Simulation summary

r²SCAN predicts that orthorhombic Cu5ScO4 (space group Immm) has a magnetic moment of 0.00 μB per formula unit.